First-principles data

According to r2SCAN meta-GGA, Sn₂CuLi₂ (I4₁/amd) has a volume-specific absorption cross-section σ_abs/V of a small sphere in H₂O (400–700 nm) of 13 μm²/μm³ and a volume-specific absorption cross-section σ_abs/V of a small sphere in H₂O (700–1350 nm) of 14 μm²/μm³.

According to r²SCAN+rVV10 with HSE06 band edges, MgAl2S4 on WS2 (remark: this method failed a lab check: barrier for holes) has a valence band discontinuity ΔE_v (positive if higher in WS₂) of 0.110 eV.

At the r2SCAN meta-GGA level, VRu₂AlSr₂O₁₀ (C2) shows an E_f of -2.38 eV per atom.

At the r2SCAN meta-GGA level, a (310)-oriented Hf₄NaN₅ surface (I4/m) shows an E_vac − E_F of 1.89 eV.

According to r²SCAN with HSE06 band edges, a Cr interstitial in wurtzite GaN (P6₃mc) (remark: further charges may be stable) has a zero-phonon energy for hole capture at a centre of charge +2 of 1.62 eV, a reorganisation energy λ for hole capture by a centre of charge +2 of 0.69 eV, an average phonon energy ⟨ħω⟩ for hole trapping at a defect of charge +2 of 67 meV, a classical hole capture barrier from the configuration coordinate diagram (initial charge +2) of 0.32 eV and an emission maximum assuming radiative hole capture by a center of charge +2 of 0.93 eV.

At the r2SCAN meta-GGA level, MgCd₃O (Pm-3m) shows a calculated VBM–CBM gap of 0.00 eV.

According to HSE06 hybrid DFT, interstitial O in MoO3 (Pna21) has a (+4/+3) level relative to the valence band maximum of 0.37 eV, a (+4/+3) level's depth below the conduction band minimum of 2.71 eV, a (+3/+2) level relative to the valence band maximum of 1.49 eV, a (+3/+2) level's depth below the conduction band minimum of 1.58 eV, a (+2/+1) level relative to the valence band maximum of 1.59 eV and a (+2/+1) level's depth below the conduction band minimum of 1.48 eV.

At the r2SCAN meta-GGA level, 6H-Ru₂CaBa₃O₉ (remark: has imaginary modes; without LO-TO splitting) shows a highest optical phonon frequency at Γ of 798 cm^-1.